Formula	Symmetry	Case	Method	Remark	Result
Ag4HgGe2S7	Cc	Hg on Ge's site, site 4a at 0.35 0.33 0.78, in the growth that favours it most	r²SCAN with HSE06 band edges	further charges may be stable	formation energy in the 0 charge state with the Fermi level at the valence band maximum 1.79 eV; formation energy in the -2 charge state with the Fermi level at the valence band maximum 2.97 eV
Ga₄SiO₈	C2/m	point defect Gaᵢ, under the most favorable growth conditions for the defect	r²SCAN with HSE06 band edges	further charges may be stable	formation energy in the +3 charge state with the Fermi level at the valence band maximum -6.19 eV; formation energy in the +2 charge state with the Fermi level at the valence band maximum -3.27 eV; formation energy in the +1 charge state with the Fermi level at the valence band maximum -0.55 eV
RbIn₅S₈	C2/m	point defect In_S, 4i, frac. coords. 0.26 0 0.35, growth conditions minimizing the defect's E_form	r²SCAN with HSE06 band edges	further charges may be stable	formation energy in the +3 charge state with the Fermi level at the valence band maximum -2.84 eV; formation energy in the +2 charge state with the Fermi level at the valence band maximum -1.11 eV; formation energy in the +1 charge state with the Fermi level at the valence band maximum 0.30 eV; formation energy in the -1 charge state with the Fermi level at the valence band maximum 4.79 eV; formation energy in the -2 charge state with the Fermi level at the valence band maximum 7.04 eV; formation energy in the -3 charge state with the Fermi level at the valence band maximum 9.29 eV